DFT results

r²SCAN predicts that Y4GeN3 (No. 194) has an elongation of the Wulff shape of 1.17, a flatness of the equilibrium crystal shape of 1, a surface area fraction of the dominant form on the equilibrium crystal shape of 51 %, an area-averaged γ of the equilibrium crystal shape (ECS) of 1.572 J/m^2, a formation energy ΔEf for a 5 nm crystallite of -1.428 eV atom⁻¹ and a Wulff shape sphericity Ψ of 0.94.